{"compound": "orthorhombic intermetallic ZrCoAu", "space_group": "Cmcm, no. 63", "method": "r2SCAN", "plasma frequency ω_p [eV]": 2.81, "rms band velocity at the Fermi level [×10⁵ m/s]": 3.40, "ρλ [×10⁻¹⁶ Ω m²]": 23.8, "minimum plasma energy ħω_p [eV]": 1.75, "ω_p,max [eV]": 3.83, "resistivity–mean free path product along the best axis [×10⁻¹⁶ Ω m²]": 14.0}
{"compound": "orthorhombic yttrium scandium gold silicide YSc2Au4Si4", "space_group": "Immm, no. 71", "method": "r2SCAN", "plasma frequency ω_p [eV]": 2.74, "rms band velocity at the Fermi level [×10⁵ m/s]": 4.94, "ρλ [×10⁻¹⁶ Ω m²]": 35.6, "minimum plasma energy ħω_p [eV]": 1.93, "ω_p,max [eV]": 3.65, "resistivity–mean free path product along the best axis [×10⁻¹⁶ Ω m²]": 22.6}
{"compound": "La2CuCdAs2O2", "space_group": "P-4m2", "method": "r2SCAN", "plasma frequency ω_p [eV]": 2.46, "rms band velocity at the Fermi level [×10⁵ m/s]": 4.67, "ρλ [×10⁻¹⁶ Ω m²]": 38.5, "minimum plasma energy ħω_p [eV]": 0.58, "ω_p,max [eV]": 2.98, "resistivity–mean free path product along the best axis [×10⁻¹⁶ Ω m²]": 26.2}
{"compound": "cubic intermetallic Ta6PtAl", "space_group": "Pm-3, no. 200", "method": "r2SCAN", "plasma frequency ω_p [eV]": 3.47, "rms band velocity at the Fermi level [×10⁵ m/s]": 2.83, "ρλ [×10⁻¹⁶ Ω m²]": 13.6}
{"compound": "Sc2FeC2", "space_group": "Pnma", "method": "r2SCAN", "plasma frequency ω_p [eV]": 2.09, "rms band velocity at the Fermi level [×10⁵ m/s]": 2.57, "ρλ [×10⁻¹⁶ Ω m²]": 31.6, "minimum plasma energy ħω_p [eV]": 1.61, "ω_p,max [eV]": 2.64, "resistivity–mean free path product along the best axis [×10⁻¹⁶ Ω m²]": 21.5}
{"compound": "tetragonal intermetallic Sr8Pd5Pt", "space_group": "I-4, no. 82", "method": "r2SCAN", "plasma frequency ω_p [eV]": 2.63, "rms band velocity at the Fermi level [×10⁵ m/s]": 4.32, "ρλ [×10⁻¹⁶ Ω m²]": 34.0, "minimum plasma energy ħω_p [eV]": 2.62, "ω_p,max [eV]": 2.63, "resistivity–mean free path product along the best axis [×10⁻¹⁶ Ω m²]": 33.9}
{"compound": "cubic intermetallic LaYAgAu", "space_group": "F-43m, no. 216", "method": "r2SCAN", "plasma frequency ω_p [eV]": 4.43, "rms band velocity at the Fermi level [×10⁵ m/s]": 5.55, "ρλ [×10⁻¹⁶ Ω m²]": 14.5}
{"compound": "trigonal intermetallic BaSr2Ca4", "space_group": "P3m1, no. 156", "method": "r2SCAN", "plasma frequency ω_p [eV]": 1.00, "rms band velocity at the Fermi level [×10⁵ m/s]": 1.71, "ρλ [×10⁻¹⁶ Ω m²]": 95.1, "minimum plasma energy ħω_p [eV]": 0.52, "ω_p,max [eV]": 1.17, "resistivity–mean free path product along the best axis [×10⁻¹⁶ Ω m²]": 72.5}
{"compound": "CoNi2AuN", "space_group": "P4/mmm", "method": "r2SCAN", "plasma frequency ω_p [eV]": 3.53, "rms band velocity at the Fermi level [×10⁵ m/s]": 3.31, "ρλ [×10⁻¹⁶ Ω m²]": 14.6, "minimum plasma energy ħω_p [eV]": 3.13, "ω_p,max [eV]": 3.71, "resistivity–mean free path product along the best axis [×10⁻¹⁶ Ω m²]": 13.9}
{"compound": "Hf2VIr3", "space_group": "R-3m", "method": "r2SCAN", "plasma frequency ω_p [eV]": 3.69, "rms band velocity at the Fermi level [×10⁵ m/s]": 3.35, "ρλ [×10⁻¹⁶ Ω m²]": 12.8, "minimum plasma energy ħω_p [eV]": 3.57, "ω_p,max [eV]": 3.93, "resistivity–mean free path product along the best axis [×10⁻¹⁶ Ω m²]": 11.9}
{"compound": "CoIr3", "space_group": "Pmmm", "method": "r2SCAN", "plasma frequency ω_p [eV]": 4.35, "rms band velocity at the Fermi level [×10⁵ m/s]": 3.44, "ρλ [×10⁻¹⁶ Ω m²]": 9.94, "minimum plasma energy ħω_p [eV]": 4.08, "ω_p,max [eV]": 4.54, "resistivity–mean free path product along the best axis [×10⁻¹⁶ Ω m²]": 9.61}
{"compound": "tetragonal intermetallic Nb2RuPd", "space_group": "P4/mmm, no. 123", "method": "r2SCAN", "plasma frequency ω_p [eV]": 6.99, "rms band velocity at the Fermi level [×10⁵ m/s]": 6.08, "ρλ [×10⁻¹⁶ Ω m²]": 6.33, "minimum plasma energy ħω_p [eV]": 6.82, "ω_p,max [eV]": 7.32, "resistivity–mean free path product along the best axis [×10⁻¹⁶ Ω m²]": 5.90}
{"compound": "tetragonal intermetallic Ti4ZnAl5", "space_group": "P4/m, no. 83", "method": "r2SCAN", "plasma frequency ω_p [eV]": 2.88, "rms band velocity at the Fermi level [×10⁵ m/s]": 3.17, "ρλ [×10⁻¹⁶ Ω m²]": 20.0, "minimum plasma energy ħω_p [eV]": 2.81, "ω_p,max [eV]": 3.02, "resistivity–mean free path product along the best axis [×10⁻¹⁶ Ω m²]": 15.6}
{"compound": "Sr2Rh2Ga3", "space_group": "C2/m", "method": "r2SCAN", "plasma frequency ω_p [eV]": 3.34, "rms band velocity at the Fermi level [×10⁵ m/s]": 4.90, "ρλ [×10⁻¹⁶ Ω m²]": 23.1, "minimum plasma energy ħω_p [eV]": 2.75, "ω_p,max [eV]": 4.05, "resistivity–mean free path product along the best axis [×10⁻¹⁶ Ω m²]": 17.2}
{"compound": "rhombohedral intermetallic LaCo2Ru", "space_group": "R-3m, no. 166", "method": "r2SCAN", "plasma frequency ω_p [eV]": 2.67, "rms band velocity at the Fermi level [×10⁵ m/s]": 2.58, "ρλ [×10⁻¹⁶ Ω m²]": 20.3, "minimum plasma energy ħω_p [eV]": 1.45, "ω_p,max [eV]": 3.10, "resistivity–mean free path product along the best axis [×10⁻¹⁶ Ω m²]": 14.9}
{"compound": "orthorhombic lanthanum zinc gallium nitride La4ZnGaN", "space_group": "Cmcm, no. 63", "method": "r2SCAN", "plasma frequency ω_p [eV]": 1.38, "rms band velocity at the Fermi level [×10⁵ m/s]": 2.98, "ρλ [×10⁻¹⁶ Ω m²]": 83.0, "minimum plasma energy ħω_p [eV]": 1.21, "ω_p,max [eV]": 1.65, "resistivity–mean free path product along the best axis [×10⁻¹⁶ Ω m²]": 67.5}
{"compound": "monoclinic intermetallic SrPt2Sn2", "space_group": "P21/m, no. 11", "method": "r2SCAN", "plasma frequency ω_p [eV]": 4.23, "rms band velocity at the Fermi level [×10⁵ m/s]": 6.36, "ρλ [×10⁻¹⁶ Ω m²]": 18.3, "minimum plasma energy ħω_p [eV]": 2.98, "ω_p,max [eV]": 5.06, "resistivity–mean free path product along the best axis [×10⁻¹⁶ Ω m²]": 12.8}
{"compound": "La2Ni9Sb", "space_group": "Cmmm", "method": "r2SCAN", "plasma frequency ω_p [eV]": 2.53, "rms band velocity at the Fermi level [×10⁵ m/s]": 2.37, "ρλ [×10⁻¹⁶ Ω m²]": 20.5, "minimum plasma energy ħω_p [eV]": 2.32, "ω_p,max [eV]": 2.77, "resistivity–mean free path product along the best axis [×10⁻¹⁶ Ω m²]": 17.2}
{"compound": "tetragonal strontium lanthanum iridium germanide SrLaIr4Ge4", "space_group": "P4/mmm, no. 123", "method": "r2SCAN", "plasma frequency ω_p [eV]": 3.90, "rms band velocity at the Fermi level [×10⁵ m/s]": 5.33, "ρλ [×10⁻¹⁶ Ω m²]": 18.7, "minimum plasma energy ħω_p [eV]": 3.19, "ω_p,max [eV]": 5.02, "resistivity–mean free path product along the best axis [×10⁻¹⁶ Ω m²]": 11.3}
{"compound": "tetragonal intermetallic MoCoZn", "space_group": "I4mm, no. 107", "method": "r2SCAN", "plasma frequency ω_p [eV]": 4.82, "rms band velocity at the Fermi level [×10⁵ m/s]": 5.55, "ρλ [×10⁻¹⁶ Ω m²]": 12.3, "minimum plasma energy ħω_p [eV]": 2.52, "ω_p,max [eV]": 5.62, "resistivity–mean free path product along the best axis [×10⁻¹⁶ Ω m²]": 8.97}
{"compound": "Hf2NbGe2", "space_group": "P4/mbm", "method": "r2SCAN", "plasma frequency ω_p [eV]": 3.48, "rms band velocity at the Fermi level [×10⁵ m/s]": 4.82, "ρλ [×10⁻¹⁶ Ω m²]": 20.5, "minimum plasma energy ħω_p [eV]": 3.29, "ω_p,max [eV]": 3.58, "resistivity–mean free path product along the best axis [×10⁻¹⁶ Ω m²]": 19.8}
{"compound": "orthorhombic niobium vanadium boride NbV2B4", "space_group": "Immm, no. 71", "method": "r2SCAN", "plasma frequency ω_p [eV]": 4.86, "rms band velocity at the Fermi level [×10⁵ m/s]": 4.77, "ρλ [×10⁻¹⁶ Ω m²]": 10.4, "minimum plasma energy ħω_p [eV]": 4.57, "ω_p,max [eV]": 5.26, "resistivity–mean free path product along the best axis [×10⁻¹⁶ Ω m²]": 8.54}
{"compound": "hexagonal lanthanum rhodium antimonide La6RhSb2", "space_group": "P-62m, no. 189", "method": "r2SCAN+rVV10", "plasma frequency ω_p [eV]": 1.77, "rms band velocity at the Fermi level [×10⁵ m/s]": 2.02, "ρλ [×10⁻¹⁶ Ω m²]": 34.8, "minimum plasma energy ħω_p [eV]": 1.67, "ω_p,max [eV]": 1.95, "resistivity–mean free path product along the best axis [×10⁻¹⁶ Ω m²]": 28.3}
{"compound": "rhombohedral rubidium molybdenum selenide RbMo6Se7", "space_group": "R-3, no. 148", "method": "r2SCAN", "plasma frequency ω_p [eV]": 0.89, "rms band velocity at the Fermi level [×10⁵ m/s]": 1.32, "ρλ [×10⁻¹⁶ Ω m²]": 99.3, "minimum plasma energy ħω_p [eV]": 0.33, "ω_p,max [eV]": 1.06, "resistivity–mean free path product along the best axis [×10⁻¹⁶ Ω m²]": 71.8}